Calculated properties

crystal, symmetry, system, functional, result
ScTi2Ta, P4/mmm, -, DFT (r2SCAN), states at the Fermi level 1.10 per eV per atom
LiAl(PO4)(OH), P-1, electrons, r2SCAN with spin–orbit coupling, Seebeck coefficient at 600 K (doping 1e+18 per cm³) -498 μV/K; Seebeck coefficient at 600 K (doping 1e+19 per cm³) -302 μV/K; Seebeck coefficient at 600 K (doping 1e+20 per cm³) -127 μV/K
ThRhSi3 (thorium rhodium silicide), I4mm, -, "Eliashberg theory (on r2SCAN's linear response, with PBEsol's spin-orbit correction)", "Sommerfeld coefficient γ in r2SCAN, with any correction for spin-orbit coupling 5.15 mJ/(mol K²); superconducting temperature by anisotropic Eliashberg theory in r2SCAN, with any correction for spin-orbit coupling 0.6 K; electron-phonon coupling λ 0.43; superconducting temperature by isotropic Eliashberg theory in r2SCAN, with any correction for spin-orbit coupling 0.6 K; London penetration depth without defects in r2SCAN, with any correction for spin-orbit coupling 60 nm; coherence length without defects in r2SCAN, with any correction for spin-orbit coupling 982 nm"
Na2SnTeO6, P21/c, valence-band holes, r2SCAN with spin–orbit coupling, highest power factor over relaxation time (300 K) 19 ×10¹⁰ W/(m K² s); highest power factor over relaxation time (600 K) 29 ×10¹⁰ W/(m K² s); highest power factor over relaxation time (900 K) 29 ×10¹⁰ W/(m K² s)
HgO2, C2/m, -, r2SCAN+rVV10, energy above hull 320 meV/atom; cohesive energy 2.15 eV/atom; density 9.04 g/cm³; formation energy with spin-orbit coupling 0.003 eV/atom
Ti4GaC3 MAX phase, -, -, DFT (r2SCAN), elastic constant (C11) 414 GPa; elastic constant (C12) 91.3 GPa; elastic constant (C13) 83.7 GPa; elastic constant (C33) 344 GPa; elastic constant (C44) 140 GPa
SrLaZn2Si2 (strontium lanthanum zinc silicide), P-3m1, -, DFT (r2SCAN), nearest neighbours (Zn–Si) 2.44 Å; nearest neighbours (La–Zn) 3.23 Å; nearest neighbours (Sr–Si) 3.37 Å
CrO(PO4), Pnma, -, hybrid DFT (HSE06), sizes of the largest moments within atomic spheres (Cr) 0.85 μB; sizes of the largest moments within atomic spheres (O) 0.21 μB